Simulation summary

Task: estimate the r²SCAN result for KBaBiPoO6 (P21/m, #11).
Answer: sunlight absorbed by an opaque piece 70 %, daylight through a 10 nm film 77 %, width of hyperbolic range 0.00 eV and mean interband ε2 from 800 to 2500 nm 12